First-principles data

AlGa₃N₄ [P3m1], uniaxially strained by +1.6% along [0001]
functional: GFN1-xTB (tight binding)
volume: 13 A^3/atom